Computed values

Task: estimate the LDA result for white tin (elemental tin).
Answer: cell volume 106.6 Å³, number of atoms in the cell 4 and volume per atom 26.65 Å³

Q: What does PBEsol give for Na5GaGe2 (sodium gallium germanide) (P21/m)?
A: The cell volume (Z = 2) is 419.0 Å³.

Q: What does r2SCAN+rVV10 give for Zr4AlSb5 (zirconium aluminum antimonide) (P21)?
A: The cell volume (20 atoms) is 462.4 Å³ and the volume per atom is 23.12 Å³.

Q: What does r2SCAN+rVV10 give for ordered Hg0.25Cd0.75Te (I-42m)?
A: The cell volume is 554.1 Å³, the number of atoms in the cell is 16 and the volume per atom is 34.63 Å³.

Q: What does HSE06 give for LuAuP2 (lutetium gold phosphide) (P4/nmm)?
A: The cell volume is 144.6 Å³ and the number of formula units Z is 2.

Q: What does r2SCAN give for Ag6PtF12 (silver platinum fluoride) (R-3)?
A: The cell volume (hexagonal axes) is 848.7 Å³ and the number of formula units Z is 3.

Q: What does HSE06 give for Hf2Mo (I4/mmm)?
A: The cell volume is 121.1 Å³ and the number of atoms in the cell is 6.

Task: estimate the EAM (force field) result for NiCu (C2/m).
Answer: cell volume 91.96 Å³ and number of formula units Z 4

Task: estimate the r2SCAN result for PbTa2Se4 (lead tantalum selenide) (Imm2).
Answer: cell volume (14 atoms) 343.1 Å³ and volume per atom 24.51 Å³

Q: What does r2SCAN give for ScMo2B6 (scandium molybdenum boride) (R-3m)?
A: The cell volume (hexagonal axes) is 251.9 Å³ and the number of atoms in the cell is 27.

Q: What does r2SCAN give for Ti2Sb2O (I4/mmm)?
A: The cell volume is 212.4 Å³ and the number of atoms in the cell is 10.

Q: What does r2SCAN+rVV10 give for As2Te3 (C2/m)?
A: The cell volume (Z = 4) is 584.1 Å³.

Q: What does rVV10 give for ordered Sn0.25Ge0.75Se (Pm)?
A: The cell volume is 207.5 Å³ and the number of atoms in the cell is 8.

Task: estimate the r2SCAN result for InYTe2 (indium yttrium telluride) (Cm).
Answer: cell volume 276.2 Å³, number of formula units Z 2 and volume per atom 34.53 Å³

Q: What does PBEsol give for Hf4N3 (hafnium nitride) (C2/m)?
A: The cell volume (Z = 2) is 181.8 Å³.

Q: What does r2SCAN+rVV10 give for Ta9C8S2 (R-3m)?
A: The cell volume (hexagonal axes) is 700.0 Å³ and the number of formula units Z is 3.

Task: estimate the PBEsol result for intermetallic ScTi2Sn (Cmcm).
Answer: cell volume (16 atoms) 318.1 Å³

Q: What does PET-OMat-S (machine-learned potential) give for intermetallic CoAg2AuIn2 (P3m1)?
A: The cell volume (Z = 1) is 108.3 Å³ and the volume per atom is 18.06 Å³.

Q: What does r2SCAN give for CaLa5S8 (calcium lanthanum sulfide) (I-4)?
A: The cell volume is 666.7 Å³ and the number of atoms in the cell is 28.

Task: estimate the PET-OMAD-S (machine-learned potential) result for SnCdSSe (R3m).
Answer: cell volume (hexagonal axes, Z = 3) 275.6 Å³ and volume per atom 22.97 Å³

Q: What does PBEsol+D3(BJ) give for Ba2Zn3CdO6 (barium zinc cadmium oxide) (C2)?
A: The cell volume is 324.0 Å³ and the number of atoms in the cell is 24.

Q: What does r2SCAN+rVV10 give for Mg19Cd5Te23 (Amm2)?
A: The cell volume is 3133 Å³ and the number of formula units Z is 2.

Q: What does r2SCAN+rVV10 give for wurtzite InAs (P63mc)?
A: The cell volume (Z = 2) is 112.5 Å³ and the volume per atom is 28.11 Å³.

Q: What does rev-vdW-DF2 give for WReS2Se2 (P-6m2)?
A: The cell volume (6 atoms) is 116.8 Å³.

Task: estimate the SOGGA result for Ge4Sn4SeSTe6 (I4mm).
Answer: cell volume 850.6 Å³, number of formula units Z 2 and volume per atom 26.58 Å³

Task: estimate the r2SCAN result for Ir5Ge3 (iridium germanide) (Pbam).
Answer: cell volume 234.6 Å³ and number of atoms in the cell 16

Q: What does r2SCAN give for Cu2MoO4 (copper molybdenum oxide) (Fddd)?
A: The cell volume (56 atoms) is 821.5 Å³.

Task: estimate the r2SCAN+rVV10 result for nickel disilicide (Pnnm).
Answer: cell volume (Z = 2) 80.28 Å³

Task: estimate the PBEsol result for SnZr2GeO8 (P-4m2).
Answer: cell volume (12 atoms) 131.8 Å³

Task: estimate the rMS-RPBEl result for L21 VNi2Sn.
Answer: cell volume 218.9 Å³ and number of atoms in the cell 16

Task: estimate the PBEsol result for Al3Ga3PN5 (P1).
Answer: cell volume (Z = 1) 146.4 Å³

Q: What does r2SCAN-L give for SrCaPb2TeS3 (Pm)?
A: The cell volume is 227.8 Å³ and the number of formula units Z is 1.